With DFT-r2SCAN, we obtain for Pd5O2F6 in P-42m (remark: the magnetic order is undecided) a maximum on-site magnetic moment of 1.27 Bohr magnetons, a volume magnetization μ0M of 0.04 T, an unsigned degree of spin polarisation at EF of 1 % and a ferromagnetic stabilization energy relative to the lowest competing magnetic order of -98 meV per magnetic atom.
Calculations on InAg2Au in P3m1 with DFT-r2SCAN yield a lowest zone-center optical phonon frequency (negative if imaginary) of 43.55 1/cm, an ab-plane electron-phonon resistivity at 300 K of 8.815 micro-ohm cm, a c-axis electron-phonon resistivity at 300 K of 7.206 micro-ohm cm, a λep of 0.342 and an electron mean free path at 300 K of 16.68 nm.
Calculations on V2CrO6 in Pc with r2SCAN+U yield a maximum on-site magnetic moment of 2.33 Bohr magnetons, a volume magnetization μ0M of 0.52 T and a ferromagnetic stabilization energy relative to the lowest competing magnetic order of 1 meV per magnetic atom.
With DFT-PBEsol, we obtain for GaCuBaP2 in I-4m2 (uniaxial strain ∥ [100]: +1%) an energy relative to the unstrained structure of 0.671 meV/atom.
Calculations on MgTb6O6Cl8 in P-4m2 with r2SCAN+rVV10 yield a crystallographic density Dx of 5.93 g/cm³ and a signed distance to the hull of all other phases (positive above) of 30 meV/atom.
With r2SCAN+D4, we obtain for Ag2HgGeF8 in P2/m an average volume per atom of 15.1 Å³ per atom.
With SevenNet-0 (machine-learned potential), we obtain for Sn2CuAu in P-3m1 a B0 of 75 GPa.
With r2SCAN+D4, we obtain for NbTeSe in Pmma a crystallographic density Dx of 6.68 g/cm³ and a DOS(EF) of 0.69 per eV per atom.
Calculations on BiSr in Cmcm with DFT-r2SCAN yield an optical transmission window width above the lowest-energy plasmon of 0.00 eV, a width of the photon-energy interval showing hyperbolic behaviour of 0.19 eV, a chroma C* of 4, a lightness index L* of 69, a colour coordinate a* of -2 and a colour coordinate b* of -3.
With DFT-PBE, we obtain for Ir2FeMn in P4/mmm a maximum on-site magnetic moment of 2.57 Bohr magnetons, a volume magnetization μ0M of 0.00 T, an unsigned degree of spin polarisation at EF of 0.0 % and a ferromagnetic stabilization energy relative to the lowest competing magnetic order of -184 meV per magnetic atom.
Calculations on HgTa8Se in P4mm with r2SCAN+rVV10 yield a net spin moment of 0.00 μB per atom.
With DFT-r2SCAN, we obtain for CaSb in P63/mmc a crystallographic density Dx of 4.14 g/cm³, a signed distance to the hull of all other phases (positive above) of -20 meV/atom, a cohesive energy per atom of 3.41 eV/atom and a DOS(EF) of 0.26 per eV per atom.
Calculations on SrY2O4 in Cmcm with the RPA on formation and cohesion (on PBEsol's orbitals) yield an energy of formation from the elements within the RPA of -3.60 eV/atom and a RPA cohesive energy of 6.34 eV/atom.
With DFT-r2SCAN, we obtain for ordered Ta0.5Nb0.5B2 in Immm a current spin polarization P (majority minus minority) of 0.0 %, a smallest principal value of the plasma frequency tensor of 7.82 eV, a largest plasma energy ħω_p along any direction of 8.68 eV, a resistivity scaling figure of merit ρ0 × λ of 6.7 10⁻¹⁶ Ω m², a ρλ figure of merit along the optimum axis of 6.1 10⁻¹⁶ Ω m² and a resistivity × electron MFP, worst axis of 7.2 10⁻¹⁶ Ω m².
With DFT-r2SCAN, we obtain for Bi2AgKSe4 in Imma a formation energy of -0.58 eV/atom.
Calculations on Ruddlesden–Popper TiSmNaO4 in P4/nmm with DFT-r2SCAN (remark: 4f levels left out) yield a calculated Eg of 3.03 eV.
With DFT-PBEsol, we obtain for PdK2Br4 in P4/mmm a lowest zone-center optical phonon frequency (negative if imaginary) of 47.16 1/cm.
With DD-r2SCANH with spin-orbit coupling, we obtain for ZnBe2MoN4 in Pc a difference between the lowest direct and fundamental band gaps (E_dir − Eg) in DD-r2SCANH of 0.02 eV.
With r2SCAN+rVV10, we obtain for SnTl2Te2 in Cm (nonmagnetic calculation) a crystallographic density Dx of 7.86 g/cm³ and a cohesive energy per atom of 2.93 eV/atom.
Calculations on OsRuZr4Si4 in Cm with PBEsol, at 300 K with vibrations yield a vibrationally corrected PBEsol equilibrium volume at 300 K of 16.81 Å³ per atom.
With DFT-PBEsol, we obtain for beta-MoB in Cmcm a calculated Eg of 0.00 eV. Measurements on it find a band gap of 0 eV (β, metallic, no gap).
With r2SCAN+rVV10, we obtain for 6R-PbI2 in R-3m a crystallographic density Dx of 5.99 g/cm³, a signed distance to the hull of all other phases (positive above) of -731 meV/atom and a cohesive energy per atom of 2.73 eV/atom. In experiments on PbI2 (P-3m1), the cohesive energy is 2.02 eV per atom (heats of formation). In experiments on PbI2 (hexagonal (brucite type), P-3m1), the density is 6.16 g/cm³.
With DFT-r2SCAN, we obtain for Al2LiB4 in Immm a net spin moment of 0.00 μB per atom.
Calculations on WNbCN in P3m1 with PET-OMat-S (machine-learned potential) yield a formation energy of -0.35 eV/atom.